{"formula": "Ag3TeS3", "sg": "P21/m", "xc": "DFT-r2SCAN", "wavelength of the reflectance dip [nm]": 670, "reflectance at the dip [%]": 28}
{"formula": "MgCdSn2P4", "sg": "I-4", "xc": "DFT-HSE06", "calculated smallest direct gap [eV]": 1.67}
{"formula": "ordered In0.75Al0.25N", "sg": "Cm", "xc": "DFT-r2SCAN", "rms displacement of N along one axis at 0 K [pm]": 5.2, "rms displacement of N along one axis at 300 K [pm]": 7.2, "rms displacement of Al along one axis at 0 K [pm]": 4.4, "rms displacement of Al along one axis at 300 K [pm]": 6.5, "rms displacement of In along one axis at 0 K [pm]": 3.4, "rms displacement of In along one axis at 300 K [pm]": 6.9}
{"formula": "BaP2", "sg": "P21/c", "xc": "r2SCAN+rVV10 shifted to the HSE06 gap", "n(589 nm) nearly ⊥ bc": 3.35, "n_b(589 nm)": 3.77, "principal index of refraction at λ = 589 nm with vibration direction 5° from c": 3.82}
{"formula": "delafossite AgInO2", "case": "Fe_In, Fe doping level: 25%", "xc": "PBEsol0", "calculated largest energy gap near the Fermi level [eV]": 2.461, "calculated E_gap (HOMO-LUMO) [eV]": 2.461, "total magnetic moment per cell [Bohr magnetons]": 5, "highest spin magnetic moment among all atomic sites [Bohr magnetons]": 4.237, "experimental value": "undoped AgInO2 (R-3m): band gap = 2.0 eV"}
{"formula": "Ca5ZnO6", "sg": "C2/m", "case": "electrons", "xc": "r2SCAN + spin-orbit coupling", "maximum power factor divided by relaxation time at 300 K with a Seebeck coefficient magnitude of at least 100 μV/K [×10¹⁰ W/(m K² s)]": 2.7, "maximum power factor divided by relaxation time at 600 K with a Seebeck coefficient magnitude of at least 100 μV/K [×10¹⁰ W/(m K² s)]": 7.4, "maximum power factor divided by relaxation time at 900 K with a Seebeck coefficient magnitude of at least 100 μV/K [×10¹⁰ W/(m K² s)]": 29}
{"formula": "ScOsO4", "sg": "P21/c", "xc": "DFT-HSE06", "calculated smallest direct gap [eV]": 2.21}
{"formula": "Ru2CuAl6", "sg": "C2/m", "case": "[100] axis strained uniaxially by +2.4%", "xc": "vdW-DF-cx", "density of states within about 0.2 eV of the Fermi energy [states/eV per atom]": 0.218, "energy relative to the unstrained structure [meV/atom]": 4.625, "uniaxial normal stress (compression negative) [GPa]": 4.268}